First-principles data

compound  space group  theory  spectral width of the hyperbolic regime [eV]  ⟨ε2^inter⟩ (800–2500 nm)
Zn2Cu3Ca2  No. 12  r2SCAN  0.00  34
CdCu2Sc3  No. 123  r2SCAN  0.00  17
Al3GaRh2Sc2  No. 8  r2SCAN  0.00  34
Zn5Cu4Si  No. 12  r2SCAN  0.00  52
Au4BaGe3  No. 123  r2SCAN  0.00  27
Al3Ni2Tm  No. 191  r2SCAN  0.00  40
In4Rh5Mg  No. 123  r2SCAN  0.00  24
Pt2Ca2Sr  No. 36  r2SCAN  0.00  32
Al5Pd3La2  No. 72  r2SCAN  0.00  43
In2PtPdBa  No. 129  r2SCAN  0.00  33
Sn4Ag3PtBa2  No. 115  r2SCAN  0.00  28
Hf6RhAs2  P-62m  r2SCAN  0.00  30
In3Te  No. 123  r²SCAN+rVV10  0.15  50
NiCo2Fe  No. 119  r2SCAN  0.00  27
Zn4Au3Cu  No. 166  r2SCAN  0.00  16
Bi6AuPd  No. 148  r²SCAN+rVV10  0.00  78